1. LiBS2 (I-42d): r2SCAN cell volume V 236.2 Å³, number of atoms in the cell 16, volume per atom 14.76 Å³
2. GaP (P6_3/mmc): optB88-vdW cell volume V 100.7 Å³, number of atoms in the cell 4